DFT results

## dilithium metasilicate (space group Cmc2_1), temperature: 300
r2SCAN results
r2SCAN BTE lattice thermal conductivity along c at 300 K: 15.78 W/(m·K)

## GaSbO4 (space group I41md), temperature: 300
r2SCAN results
r2SCAN BTE lattice thermal conductivity along c at 300 K: 28.28 W/(m·K)

## ordered In0.2Ga0.8Sb (space group Imm2), temperature: 300
r2SCAN results
r2SCAN BTE lattice thermal conductivity along c at 300 K: 15.55 W/(m·K)
observed: In0.2Ga0.8Sb (alloy, F-43m): thermal conductivity 0.068 W/(cm K), or 6.8 W/(m K) (polycrystal, 300 K)

## AlTa2O6 (aluminum tantalum oxide) (space group Cmmm), temperature: 300
r2SCAN results
r2SCAN BTE lattice thermal conductivity along c at 300 K: 11.74 W/(m·K)

## Zn2Ga2O5 (space group Cm), temperature: 300
r2SCAN results
r2SCAN BTE lattice thermal conductivity along c at 300 K: 8.35 W/(m·K)

## Cd6I3InSb4 (space group R3), temperature: 300
r2SCAN+rVV10 results
r2SCAN BTE lattice thermal conductivity along c at 300 K: 0.61 W/(m·K)

## lead aluminate (space group Ama2), temperature: 300
r2SCAN results
r2SCAN BTE lattice thermal conductivity along c at 300 K: 1.91 W/(m·K)

## Be2SiO4 (space group R-3), temperature: 300
r2SCAN results
r2SCAN BTE lattice thermal conductivity along c at 300 K: 85.03 W/(m·K)
κ_lat/α_linear (r2SCAN, 300 K): 20.39 MW/m